Simulation summary

crystal  space group  method  remark  result
SnGe2O6  Pbcn  HSE06  -  unit cell volume (Z = 4) 357.5 Å³
Mo4Fe  I4/m  PBEsol  -  unit cell volume 145.8 Å³; number of formula units Z 2; volume per atom 14.58 Å³
monoclinic LiMgSc8Cd2Zn4  P2/m  MACE-MPA-0 (machine-learned potential)  -  unit cell volume 324.5 Å³; number of formula units Z 1
orthorhombic KPdPuS3  Cmcm  r2SCAN  -  unit cell volume 579.6 Å³; number of formula units Z 4; volume per atom 24.15 Å³
FeMoO4  P21  r²SCAN+U  -  unit cell volume (Z = 2) 129.8 Å³; volume per atom 10.82 Å³
cubic Cu2Sn3Pb  Pn-3m  PET-OMat-S (machine-learned potential)  -  unit cell volume (12 atoms) 281.9 Å³
hexagonal FeRh2Ni  P-6m2  PBE  doubtful  unit cell volume (Z = 1) 49.81 Å³
hexagonal HfMoN2  P-6m2  PBEsol  -  unit cell volume 42.82 Å³; number of atoms in the cell 4; volume per atom 10.71 Å³
tetragonal potassium hexafluorobismuthate(V)  P42/mcm  PBE  -  unit cell volume 305.7 Å³; number of formula units Z 2
hexagonal Ba5PbSr2Ta4O18  P-6  PBEsol  -  unit cell volume 485.1 Å³; number of formula units Z 1
trigonal CdZnSn2Sb4  P3m1  r²SCAN+rVV10  -  unit cell volume 216.9 Å³; number of formula units Z 1; volume per atom 27.11 Å³
orthorhombic KNbN2  Pna21  HSE06  -  unit cell volume (Z = 4) 295.7 Å³
tetragonal TaGe  I41md  PBEsol  -  unit cell volume (8 atoms) 140.1 Å³
tetragonal AlGa2PAs2  I-4m2  PET-OMat-S+D3(BJ) (machine-learned potential)  -  unit cell volume (12 atoms) 263.0 Å³
orthorhombic Ag7Cu  Fmmm  TM  -  unit cell volume (32 atoms) 517.1 Å³
Ba2CeN2  R-3m  r²SCAN+rVV10  -  unit cell volume (hexagonal axes) 377.7 Å³; number of formula units Z 3; volume per atom 25.18 Å³
tetragonal Al2WO6  P42/mnm  r²SCAN+U  -  unit cell volume 173.2 Å³; number of formula units Z 2
orthorhombic Li2IrH  Immm  r2SCAN  -  unit cell volume (8 atoms) 81.92 Å³; volume per atom 10.24 Å³
tetragonal RuSn2  P42/mnm  RPBE  -  unit cell volume (6 atoms) 149.4 Å³
4H-PbI2  P63mc  r²SCAN+rVV10  -  unit cell volume 254.6 Å³; number of formula units Z 2; volume per atom 42.43 Å³
monoclinic Sr7Ag8Mg(AsO4)8  Cm  HSE06  -  unit cell volume (Z = 2) 1659 Å³
layered monoclinic germanium(IV) selenide  -  r²SCAN+rVV10  -  unit cell volume (48 atoms) 1411 Å³
rhombohedral MoPd3  R-3m  MACE-MPA-0 (machine-learned potential)  -  unit cell volume (hexagonal axes) 184.3 Å³; number of atoms in the cell 12
rock-salt hafnium monocarbide  -  revPBE  -  unit cell volume 102.1 Å³; number of formula units Z 4